Within DFT (r2SCAN), Ti3ZnC2 [P63/mmc] is found to have a plasma frequency ωp of 3.56 eV, a square root of the mean-square Fermi velocity of 4.36 ×10⁵ m/s, a bulk resistivity × electron mean free path of 17.6 ×10⁻¹⁶ Ω m², a lowest Drude plasma frequency of 1.78 eV, an ωp,max of 4.18 eV and a ρλ along the most favorable axis of 13.1 ×10⁻¹⁶ Ω m². Within r²SCAN+rVV10, Am4O3Br4 [#25] is found to have a plasma frequency ωp of 0.73 eV, a square root of the mean-square Fermi velocity of 0.86 ×10⁵ m/s, a bulk resistivity × electron mean free path of 86.8 ×10⁻¹⁶ Ω m², a lowest Drude plasma frequency of 0.13 eV, an ωp,max of 1.00 eV and a ρλ along the most favorable axis of 50.6 ×10⁻¹⁶ Ω m². Within DFT (r2SCAN), CoZn3 [#194] is found to have a plasma frequency ωp of 3.65 eV, a square root of the mean-square Fermi velocity of 4.07 ×10⁵ m/s, a bulk resistivity × electron mean free path of 16.1 ×10⁻¹⁶ Ω m², a lowest Drude plasma frequency of 2.59 eV, an ωp,max of 4.07 eV and a ρλ along the most favorable axis of 13.2 ×10⁻¹⁶ Ω m². Within DFT (r2SCAN), NiPu2ZrS5 [#36] is found to have a plasma frequency ωp of 0.26 eV, a square root of the mean-square Fermi velocity of 1.00 ×10⁵ m/s, a bulk resistivity × electron mean free path of 780 ×10⁻¹⁶ Ω m², a lowest Drude plasma frequency of 0.12 eV, an ωp,max of 0.37 eV and a ρλ along the most favorable axis of 435 ×10⁻¹⁶ Ω m².